Simulation summary

Formula; Symmetry; Theory; Result
Ca₂Pt₇; R-3m, #166; r2SCAN; "Ca 3d partial density of states at the Fermi level per eV per Ca atom 0.092; Pt 5d partial density of states at the Fermi level per eV per Pt atom 0.45"
CaRh₂In₉; P6/mmm, #191; r2SCAN; "Ca 3d partial density of states at the Fermi level per eV per Ca atom 0.27; Rh 4d partial density of states at the Fermi level per eV per Rh atom 0.40; In 5s partial density of states at the Fermi level per eV per In atom 0.081; In 5p partial density of states at the Fermi level per eV per In atom 0.16"
CsAu3Ga2; Pnma; r2SCAN; "Au 5d partial density of states at the Fermi level per eV per Au atom 0.077; Ga 4s partial density of states at the Fermi level per eV per Ga atom 0.066; Ga 4p partial density of states at the Fermi level per eV per Ga atom 0.59"
Sc₂Pd₂Zn₃; C2/m, #12; r2SCAN; "Sc 3d partial density of states at the Fermi level per eV per Sc atom 0.97; Pd 4d partial density of states at the Fermi level per eV per Pd atom 0.12; Zn 3d partial density of states at the Fermi level per eV per Zn atom 0.011"
V₂Ru₅Ir; Cm, #8; r2SCAN; "V 3d partial density of states at the Fermi level per eV per V atom 0.89; Ru 4d partial density of states at the Fermi level per eV per Ru atom 0.76; Ir 5d partial density of states at the Fermi level per eV per Ir atom 0.32"
Ti₄CP₂N; P-3m1, #164; r2SCAN; "Ti 3d partial density of states at the Fermi level per eV per Ti atom 0.73; C 2p partial density of states at the Fermi level per eV per C atom 0.067; P 3p partial density of states at the Fermi level per eV per P atom 0.14; N 2p partial density of states at the Fermi level per eV per N atom 0.050"
Ti₃Ir₂Ga₃; P-62m, #189; r2SCAN; "Ti 3d partial density of states at the Fermi level per eV per Ti atom 0.46; Ir 5d partial density of states at the Fermi level per eV per Ir atom 0.099; Ga 4s partial density of states at the Fermi level per eV per Ga atom 0.013; Ga 4p partial density of states at the Fermi level per eV per Ga atom 0.14"
MgAgZnGa₂; Cmcm, #63; r2SCAN; "Ag 4d partial density of states at the Fermi level per eV per Ag atom 0.055; Zn 3d partial density of states at the Fermi level per eV per Zn atom 0.009; Ga 4s partial density of states at the Fermi level per eV per Ga atom 0.089; Ga 4p partial density of states at the Fermi level per eV per Ga atom 0.33"
Hf₃AuGa₃; C2/m, #12; r2SCAN; "Hf 5d partial density of states at the Fermi level per eV per Hf atom 1.09; Au 5d partial density of states at the Fermi level per eV per Au atom 0.17; Ga 4s partial density of states at the Fermi level per eV per Ga atom 0.011; Ga 4p partial density of states at the Fermi level per eV per Ga atom 0.18"
Ti₆Pt₅Ga; C2/m, #12; r2SCAN; "Ti 3d partial density of states at the Fermi level per eV per Ti atom 0.81; Pt 5d partial density of states at the Fermi level per eV per Pt atom 0.22; Ga 4s partial density of states at the Fermi level per eV per Ga atom 0.027; Ga 4p partial density of states at the Fermi level per eV per Ga atom 0.17"
Hf₂AsPS₂; Imm2, #44; r2SCAN; "Hf 5d partial density of states at the Fermi level per eV per Hf atom 0.26; As 4s partial density of states at the Fermi level per eV per As atom 0.005; As 4p partial density of states at the Fermi level per eV per As atom 0.13; P 3p partial density of states at the Fermi level per eV per P atom 0.11; S 3p partial density of states at the Fermi level per eV per S atom 0.045"
Ti₃Al; Pmmn, #59; r2SCAN; "Ti 3d partial density of states at the Fermi level per eV per Ti atom 0.89; Al 3p partial density of states at the Fermi level per eV per Al atom 0.21"
Y₂Cu₃Zn₄Al; P-4m2, #115; r2SCAN; "Y 4d partial density of states at the Fermi level per eV per Y atom 1.03; Cu 3d partial density of states at the Fermi level per eV per Cu atom 0.11; Zn 3d partial density of states at the Fermi level per eV per Zn atom 0.012; Al 3p partial density of states at the Fermi level per eV per Al atom 0.63"
MgAu₅Ge; P4/mmm, #123; r2SCAN; "Au 5d partial density of states at the Fermi level per eV per Au atom 0.097; Ge 4s partial density of states at the Fermi level per eV per Ge atom 0.12; Ge 4p partial density of states at the Fermi level per eV per Ge atom 0.45"
Sr2Zn2Si; C2/m; r2SCAN; "Sr 4d partial density of states at the Fermi level per eV per Sr atom 0.59; Zn 3d partial density of states at the Fermi level per eV per Zn atom 0.005; Si 3p partial density of states at the Fermi level per eV per Si atom 0.19"
Au₇In₂SnSb₂; C2/m, #12; r2SCAN; Sb 5p partial density of states at the Fermi level per eV per Sb atom 0.41
TiMnCo; Imma, #74; r2SCAN; "Ti 3d partial density of states at the Fermi level per eV per Ti atom 0.55; Mn 3d partial density of states at the Fermi level per eV per Mn atom 0.30; Co 3d partial density of states at the Fermi level per eV per Co atom 0.47"
Sc8Te; I4/mmm; r2SCAN; "Sc 3d partial density of states at the Fermi level per eV per Sc atom 0.88; Te 5s partial density of states at the Fermi level per eV per Te atom 0.008; Te 5p partial density of states at the Fermi level per eV per Te atom 0.077"
Sc3Au4Ge2Si2; Immm; r2SCAN; "Sc 3d partial density of states at the Fermi level per eV per Sc atom 0.44; Au 5d partial density of states at the Fermi level per eV per Au atom 0.063; Ge 4s partial density of states at the Fermi level per eV per Ge atom 0.008; Ge 4p partial density of states at the Fermi level per eV per Ge atom 0.071; Si 3p partial density of states at the Fermi level per eV per Si atom 0.18"
Y3NiRh; P21/m; r2SCAN; "Y 4d partial density of states at the Fermi level per eV per Y atom 0.74; Ni 3d partial density of states at the Fermi level per eV per Ni atom 0.34; Rh 4d partial density of states at the Fermi level per eV per Rh atom 0.22"
Pu₇GeBr₁₂; R-3, #148; r2SCAN+U; "Pu 6d partial density of states at the Fermi level per eV per Pu atom 0.17; Pu 5f partial density of states at the Fermi level per eV per Pu atom 1.69; Ge 4s partial density of states at the Fermi level per eV per Ge atom 0.002; Ge 4p partial density of states at the Fermi level per eV per Ge atom 0.11; Br 4p partial density of states at the Fermi level per eV per Br atom 0.026"
VRuAg2; P4/nmm; r2SCAN; "V 3d partial density of states at the Fermi level per eV per V atom 0.59; Ru 4d partial density of states at the Fermi level per eV per Ru atom 0.63; Ag 4d partial density of states at the Fermi level per eV per Ag atom 0.052"
Sc₄AsP₂S; P2/m, #10; r2SCAN; "Sc 3d partial density of states at the Fermi level per eV per Sc atom 0.37; As 4s partial density of states at the Fermi level per eV per As atom 0.001; As 4p partial density of states at the Fermi level per eV per As atom 0.069; P 3p partial density of states at the Fermi level per eV per P atom 0.055; S 3p partial density of states at the Fermi level per eV per S atom 0.045"
VFeRh₁₄; P4/mmm, #123; r2SCAN; "V 3d partial density of states at the Fermi level per eV per V atom 0.83; Fe 3d partial density of states at the Fermi level per eV per Fe atom 0.54; Rh 4d partial density of states at the Fermi level per eV per Rh atom 1.08"
ScRuSb; P-62m; r2SCAN; "Sc 3d partial density of states at the Fermi level per eV per Sc atom 0.38; Ru 4d partial density of states at the Fermi level per eV per Ru atom 0.50; Sb 5s partial density of states at the Fermi level per eV per Sb atom 0.010; Sb 5p partial density of states at the Fermi level per eV per Sb atom 0.11"
Pd6PtAg; Fm-3m; r2SCAN; "Pd 4d partial density of states at the Fermi level per eV per Pd atom 1.39; Pt 5d partial density of states at the Fermi level per eV per Pt atom 1.79; Ag 4d partial density of states at the Fermi level per eV per Ag atom 0.15"
ZrPdPtAl; F-43m, #216; r2SCAN; "Zr 4d partial density of states at the Fermi level per eV per Zr atom 0.89; Pd 4d partial density of states at the Fermi level per eV per Pd atom 0.38; Pt 5d partial density of states at the Fermi level per eV per Pt atom 0.35; Al 3p partial density of states at the Fermi level per eV per Al atom 0.42"
Y₂Au₅Zn₅; Pmmm, #47; r2SCAN; "Y 4d partial density of states at the Fermi level per eV per Y atom 1.09; Au 5d partial density of states at the Fermi level per eV per Au atom 0.077; Zn 3d partial density of states at the Fermi level per eV per Zn atom 0.008"
La₃SbN; P6₃/mmc, #194; r2SCAN+rVV10; "La 5d partial density of states at the Fermi level per eV per La atom 0.78; La 4f partial density of states at the Fermi level per eV per La atom 0.094; Sb 5s partial density of states at the Fermi level per eV per Sb atom 0.010; Sb 5p partial density of states at the Fermi level per eV per Sb atom 0.10; N 2p partial density of states at the Fermi level per eV per N atom 0.077"
Nb5Ir4Ga; P4/mmm; r2SCAN; "Nb 4d partial density of states at the Fermi level per eV per Nb atom 0.97; Ir 5d partial density of states at the Fermi level per eV per Ir atom 0.42; Ga 4s partial density of states at the Fermi level per eV per Ga atom 0.040; Ga 4p partial density of states at the Fermi level per eV per Ga atom 0.21"
Ti₄GaN₂; Cmcm, #63; r2SCAN; "Ti 3d partial density of states at the Fermi level per eV per Ti atom 0.69; Ga 4s partial density of states at the Fermi level per eV per Ga atom 0.005; Ga 4p partial density of states at the Fermi level per eV per Ga atom 0.12; N 2p partial density of states at the Fermi level per eV per N atom 0.039"
Pt₆Bi₂P; C2/m, #12; r2SCAN; "Pt 5d partial density of states at the Fermi level per eV per Pt atom 0.63; Bi 6s partial density of states at the Fermi level per eV per Bi atom 0.049; Bi 6p partial density of states at the Fermi level per eV per Bi atom 0.52; P 3p partial density of states at the Fermi level per eV per P atom 0.44"